Calculated properties

| Formula | Symmetry | Theory | Result |
|---|---|---|---|
| Zr5As2Te4 | R-3m, No. 166 | r²SCAN+rVV10 | conventional cell volume (hexagonal axes, Z = 3) 805.9 Å³ |
| rocksalt lithium chloride | Fm-3m, No. 225 | RPBE | conventional cell volume (Z = 4) 145.4 Å³; volume per atom 18.18 Å³ |
| CH4N2Te | P21212, No. 18 | PET-MAD-S 1.6+D3(BJ) (machine-learned potential) | conventional cell volume (16 atoms) 229.4 Å³ |
| TiRuS3 | Pna21 | r²SCAN+rVV10 | conventional cell volume (Z = 4) 326.0 Å³; volume per atom 16.30 Å³ |
| Ge9C | Imm2, No. 44 | PET-MAD-S 1.6 (machine-learned potential) | conventional cell volume 406.1 Å³; number of atoms in the cell 20 |
| Sb4GaVO10 | Cm, No. 8 | DFT-PBE | conventional cell volume 494.4 Å³; number of formula units Z 2; volume per atom 15.45 Å³ |
| SrCuSeF | P4/nmm, No. 129 | HISS | conventional cell volume 146.5 Å³; number of formula units Z 2 |
| Mg3RhAg2 | P4/mmm, No. 123 | DFT (LDA) | conventional cell volume (6 atoms) 96.07 Å³ |